First-principles data

crystal, space group, functional, r2SCAN work of adhesion to Zn(0001) [J/m²]
cubic ordered Sn0.125Ge0.875, "P-43m, no. 215", r²SCAN, 1.03